lanthanum indium selenide LaInSe2 (#38) by r²SCAN+rVV10 -> unit cell volume 209.5 Å³, number of formula units Z 2
zirconium titanium nitride ZrTiN2 (#51) by PBEsol -> unit cell volume 85.26 Å³, number of formula units Z 2
YNi2Zn intermetallic (#225) by r2SCAN -> unit cell volume 243.5 Å³, number of formula units Z 4
iron ruthenium silicide Fe2Ru5Si (#55) by MACE-MPA-0 (machine-learned potential) (remark: not the ground state) -> unit cell volume (16 atoms) 210.2 Å³
InGa2Al3As6 (P3m1) by PBEsol+D3(BJ) -> unit cell volume 276.0 Å³, number of formula units Z 1
copper cobalt fluoride CuCoF3 (#167) by PBE+U -> unit cell volume (hexagonal axes, Z = 6) 363.0 Å³
Zn4S3Se (#160) by Stillinger-Weber (force field) -> unit cell volume (hexagonal axes) 494.5 Å³, number of atoms in the cell 24, volume per atom 20.60 Å³
InAg2BS4 (#82) by PET-MAD-S 1.6 (machine-learned potential) -> unit cell volume (16 atoms) 323.3 Å³